DFT results

PBE gives moissanite-6H (carborundum) a cell volume V (12 atoms) of 126.6 Å³ and a volume per atom of 10.55 Å³.

r2SCAN predicts that hexagonal Ti₂TaN₃ (space group P6₃/mmc, no. 194) has a cell volume V (24 atoms) of 237.1 Å³ and a volume per atom of 9.880 Å³.

PET-OMAD-S (machine-learned potential) predicts that Hf4PtZn (space group Cmmm) has a cell volume V (12 atoms) of 228.6 Å³.

HSE06 gives trigonal Ba₄Ta₂O₉ (space group P321, no. 150) a cell volume V (Z = 3) of 778.0 Å³ and a volume per atom of 17.29 Å³.

PBE gives BeAsH (space group R3m) a cell volume V (hexagonal axes) of 162.8 Å³, a number of atoms in the cell of 9 and a volume per atom of 18.09 Å³.

PBEsol gives FrCsPb2F6 (space group Fm-3m) a cell volume V (Z = 4) of 897.8 Å³.

r2SCAN gives TiAl3-type TaGa₃ a cell volume V (Z = 2) of 124.4 Å³.

PET-MAD-S 1.6 (machine-learned potential) predicts that tetragonal strontium trisulfide (space group P-42₁m, no. 113) has a cell volume V of 180.5 Å³ and a number of atoms in the cell of 8.

PBEsol predicts that rhombohedral Hf₃Si₃N₈ (space group R-3m, no. 166) has a cell volume V (hexagonal axes) of 447.2 Å³ and a number of atoms in the cell of 42.

HSE06 gives tetragonal Zr₂Ti₄TaMoGe₄ (space group I4mm, no. 107) a cell volume V of 401.4 Å³, a number of formula units Z of 2 and a volume per atom of 16.72 Å³.

r²SCAN+SOC predicts that tetragonal W₅Ti₃ (space group P-4m2, no. 115) has a cell volume V (8 atoms) of 129.2 Å³.

PBEsol predicts that trigonal LaPtSbO₆ (space group P312, no. 149) has a cell volume V of 124.4 Å³ and a number of formula units Z of 1.